Computed values

SrScSi4 [I-4m2] by PBEsol → conventional cell volume 235.3 Å³, number of formula units Z 2
C13H16N4O5 [Cc] by r²SCAN+rVV10 → unit cell volume (152 atoms) 1275 Å³, volume per atom 8.390 Å³